Q: What does DFT-LDA give for Nb3W [Fm-3m, no. 225]?
A: The mean atomic volume is 16.6 Å³ per atom.

Q: What does HSE give for ordered AlSI0.5Br0.5 [Cm, no. 8]?
A: The computed bandgap energy is 2.75 eV.

Q: What does r²SCAN with spin–orbit coupling give for ordered InAs0.75P0.25 [Pmm2, no. 25] (remark: The undoped crystal's own electrons and holes change the coefficient by 10 μV/K or more up to 10¹⁸ per cm³ at 600 K and up to 10¹⁹ at 900 K, and the second set's often at heavier doping and lower temperature too. Those values, of which some even have their sign reversed, hang on the gap, and on giving electrons and holes the same relaxation time. r2SCAN usually makes a gap too narrow. HSE06 gives these bands a gap of 0.59 eV)?
A: The undoped electrical conductivity over relaxation time along the c axis at 600 K is 0.17 ×10¹⁸ per Ω m s and the undoped electrical conductivity over relaxation time along the c axis at 900 K is 0.70 ×10¹⁸ per Ω m s.

Q: What does HSE give for BaRh2Ge2 [I4/mmm, no. 139]?
A: The computed bandgap energy is 0.00 eV.

Q: What does mBEEF give for MgZrPd2 [Fm-3m, no. 225]?
A: The near-Fermi-level density of states (DOS, window half-width ≈ 0.2 eV) is 0.590 states/eV per atom and the avg. Fermi velocity vF is 5.618 10⁵ m/s.

Task: estimate the GGA-PBEsol result for ordered In0.8Al0.2As [R3m, no. 160].
Answer: computed bandgap energy 0.00 eV

Q: What does r²SCAN+rVV10 shifted to the HSE06 gap give for PbNpBr6 [C2/m, no. 12]?
A: The computed onset energy in excess of the band gap Eg is 0.26 eV, the direct-transition absorption onset at α = 10 × 10⁴ cm⁻¹ is 3.37 eV, the direct absorption coefficient at 589 nm is 0.00 per μm and the theoretical maximum power conversion efficiency of a 0.5 μm thick solar cell from direct absorption is 8.8 %.

Task: estimate the r²SCAN+rVV10 result for Sb2TeSe2 [R3m, no. 160].
Answer: rate of change of the band gap with pressure -88.2 meV/GPa, computed bandgap volume deformation potential αV 2.72 eV, computed change in the smallest direct energy gap per unit volumetric strain 2.88 eV and incompressibility K 30.8 GPa

Q: What does r²SCAN+D3(BJ) give for B4Se4ClF3 [Amm2] (remark: doubtful)?
A: The electron band mass is 0.72 m₀.

Task: estimate the r²SCAN result for the (100) surface plane of BaLa2PdO5 [P4/mbm, no. 127] (La-terminated, with 2 O beneath).
Answer: offset of occupied surface levels above the VB edge 0.21 eV, surface LUMO depth below the bulk conduction band minimum 0.18 eV and scalar surface stress ½ Tr f (positive if tensile) 0.3 N/m

Task: estimate the r²SCAN result for the aluminum phosphide (001)–silver interface.
Answer: interfacial energy per unit area (γ_int) 1.20 J/m^2

Task: estimate the r²SCAN result for Zr2TiMnAl3 [P6mm, no. 183] (remark: doubtful).
Answer: computed bandgap energy 0.00 eV

Task: estimate the r²SCAN result for LiNbRuSn [F-43m, no. 216].
Answer: dNN(Li–Nb) 2.73 Å, dNN(Li–Sn) 2.73 Å and dNN(Nb–Ru) 2.73 Å

Q: What does r²SCAN give for neutral V_N in ZnWN2 [P6_3mc, no. 186] (site 2b at 1/3 2/3 0.61, N-rich)?
A: The formation energy before relaxation is 3.31 eV and the change in total magnetic moment is 0.0 μ_B.

Q: What does r²SCAN give for Co2MnGe [P4/mmm]?
A: The magnitude of the Mn quadrupole coupling constant is 33.9 MHz, the highest NQR transition frequency for Mn is 10.2 MHz, the EFG Vzz (Ge) is 5.04 ×10²¹ V/m², the η of the EFG at Ge is 0.00, the magnitude of the Ge quadrupole coupling constant is 23.9 MHz and the highest NQR transition frequency for Ge is 3.98 MHz.

Task: estimate the r²SCAN+U result for NiPtF6 [R-3, no. 148] (at 300 K).
Answer: phonon thermal conductivity 11 W/(m K), κ_lat without phonon-isotope scattering 11 W/(m K), lattice thermal conductivity κL for 100 nm grains 7.6 W/(m K), lattice thermal diffusivity 4.0 mm²/s, CV per unit volume 2.80 MJ/(m³ K) and Cv-weighted anharmonic phonon linewidth as % of frequency 2.2

Task: estimate the HSE result for Nb2W2CN2 [Imm2, no. 44].
Answer: mean atomic volume 11.4 Å³ per atom

Task: estimate the r²SCAN result for Na2BaTi2Si4O14 [Ima2, no. 46].
Answer: electron band mass 18.00 m₀

Task: estimate the HSE result for C23H16O [P-1].
Answer: computed bandgap energy 3.25 eV

Task: estimate the r²SCAN result for Ag2TaV2S6 [P-1, no. 2].
Answer: MFA critical temperature Tc 377 K

Task: estimate the MACE-MPA-0 (machine-learned potential) result for Hf2VRu [P4/mmm, no. 123] (remark: not the ground state).
Answer: C44 52.74 GPa, ν (Hill average) 0.306, longitudinal wave velocity of the polycrystalline aggregate 4.379 km/s, transverse sound velocity vt of the polycrystalline aggregate 2.316 km/s and Debye temperature from elastic constants 296.3 K

Q: What does r²SCAN give for CrCu5 [Cm, no. 8] (remark: doubtful: it includes the strain energy of another functional's geometry)?
A: The enthalpy of formation is 0.10 eV per atom.

Q: What does G0W0 from r²SCAN give for MoO3 [R3] (gap: G0W0)?
A: The computed G0W0 direct quasiparticle gap is 4.28 eV.

Task: estimate the r²SCAN with spin–orbit coupling result for CuNb3O8 [P2_1/c, no. 14] (remark: The undoped crystal's own electrons and holes change the coefficient by 10 μV/K or more up to 10¹⁹ per cm³ at 600 K and up to 10²⁰ at 900 K, and the second set's often at heavier doping and lower temperature too. Those values, of which some even have their sign reversed, hang on the gap, and on giving electrons and holes the same relaxation time. r2SCAN usually makes a gap too narrow. HSE06 gives these bands a gap of 1.76 eV; The holes are so heavy that they may hop rather than move in bands, which the calculation assumes).
Answer: undoped Seebeck coefficient along the best-conducting direction at 600 K -251 μV K⁻¹, undoped Seebeck coefficient along the best-conducting direction at 900 K -220 μV K⁻¹, undoped Seebeck coefficient along the second-best conducting direction at 600 K 253 μV K⁻¹ and undoped Seebeck coefficient along the second-best conducting direction at 900 K 106 μV K⁻¹

Q: What does r²SCAN give for CuScSnS4 [Imma]?
A: The vibrational free energy F_vib at T = 50 K is 38 meV per atom, the vibrational free energy F_vib at T = 100 K is 35 meV per atom, the vibrational free energy F_vib at T = 200 K is 19 meV per atom, the vibrational free energy F_vib at T = 298 K is -6 meV per atom, the vibrational free energy F_vib at T = 600 K is -127 meV per atom and the vibrational free energy F_vib at T = 1000 K is -346 meV per atom.

Task: estimate the HSE result for GeCu2O4 [Fddd, no. 70].
Answer: computed bandgap energy 3.19 eV

Q: What does MACE-MPA-0 (machine-learned potential) give for Fe3Co [Immm, no. 71] (+4.5% biaxial strain in the (010) plane)?
A: The mean atomic volume is 12.4 Å³ per atom.

Q: What does r²SCAN+rVV10 give for C14H12ClNO3 [P-1, no. 2]?
A: The effective electron mass at 17° to the [101] direction is 2.5 m₀, the effective electron mass at 9° to the [110] direction is 7.5 m₀ and the effective electron mass at 19° to the [1−1−1] direction is 34 m₀.

Task: estimate the r²SCAN+rVV10 shifted to the HSE06 gap result for CaTmInCl6 [P-31c].
Answer: refractive index extrapolated to infinite wavelength 1.79, high-frequency dielectric constant 3.21, refractive index at 589 nm 1.84, static electronic birefringence 0.007, double refraction for 589 nm light 0.005 and Abbe number Vd 25

Q: What does r²SCAN give for Y2Ni3CuSn4 [P-4m2, no. 115]?
A: The avg. Im ε_inter for λ from 800 to 2500 nm is 23.

Task: estimate the r²SCAN result for GeSbTe3 [R3m, no. 160].
Answer: plasma frequency along the a axis 4.0 eV and c-axis plasma frequency 2.5 eV

Q: What does r²SCAN give for the (001) surface plane of Cu2CdSiSe4 [I-42m, no. 121] (terminated by a half layer of Cu, with 2 Se beneath, from the bulk band edges)?
A: The VBM depth below vacuum is 4.82 eV.